Computed values

sodium cadmium phosphide (Na4CdP2) (space group R-3m)
functional: Boltzmann equation in r2SCAN+rVV10
direction-averaged lattice thermal conductivity κL at 300 K from dispersion-corrected r2SCAN: 2.49 W m-1 K-1
lattice thermal conductivity along the least conductive direction at 300 K (BTE, r2SCAN): 2.30 W m-1 K-1
ratio of coherence conductivity κc to total lattice thermal conductivity κL at 300 K (BTE with the r2SCAN functional): 8 %
mean ratio of phonon line width to phonon frequency at 300 K (DFT-BTE, r2SCAN): 3.6 %
κL anisotropy (max/min) at 300 K from the r²SCAN phonon BTE: 1.12

lanthanum lutetium selenide (LaLuSe3) (space group Cmcm), temperature: 300
functional: Boltzmann equation in r2SCAN+rVV10
direction-averaged lattice thermal conductivity κL at 300 K from dispersion-corrected r2SCAN: 2.50 W m-1 K-1
lattice thermal conductivity along the least conductive direction at 300 K (BTE, r2SCAN): 1.84 W m-1 K-1
κL anisotropy (max/min) at 300 K from the r²SCAN phonon BTE: 1.86
mean ratio of phonon line width to phonon frequency at 300 K (DFT-BTE, r2SCAN): 1.4 %
ratio of coherence conductivity κc to total lattice thermal conductivity κL at 300 K (BTE with the r2SCAN functional): 5 %